YAlS3 (R32) by PBEsol => unit cell volume (hexagonal axes, Z = 6) 624.3 Å³